HSE06+D3 gives C₂H₁₀BN [P2₁/c] (pressure: 3 GPa) a mean electron effective mass of 0.85 m_e.
r²SCAN+rVV10 gives C₁₀H₁₂O₃ [P1̄] an energy above hull of 153 meV/atom, a cohesive energy of 4.86 eV/atom and a density of 1.44 g/cm³.
DFT-HSE06 predicts that I-42d AgInS2(110) on I-42d AgInSe2(110), fit 2 (remark: not checked against measurements) has a valence offset (film less substrate) of -0.37 eV and a conduction offset (film less substrate) of 0.19 eV.
DFT-r2SCAN predicts that Sc2Rh5Sn [Pbam] has a mean Bader basin volume (Sc) of 9.5 Å³, a mean Bader basin volume (Rh) of 17.8 Å³ and a mean Bader basin volume (Sn) of 16.4 Å³.
DFT-r2SCAN predicts that LaPd2Sn2 [P21/m] has a plasma frequency of 4.57 eV, a rms Fermi velocity of 5.91 ×10⁵ m/s, a resistivity times mean free path of 14.5 ×10⁻¹⁶ Ω m², a lowest plasma frequency of 3.55 eV, a highest plasma frequency of 5.04 eV and a resistivity times mean free path along best axis of 12.1 ×10⁻¹⁶ Ω m².
DFT-r2SCAN gives NbPt₂S₆ [C2/m] (remark: doubtful: it includes the strain energy of another functional's geometry) a formation energy of -0.62 eV/atom.
DFT-r2SCAN predicts that InMg₂SrZn [I4mm] has a states at the Fermi level of 0.62 per eV per atom.
r²SCAN+rVV10 gives Cs3KMg2Cl8 [P-3m1] a theoretical least direct gap of 5.70 eV.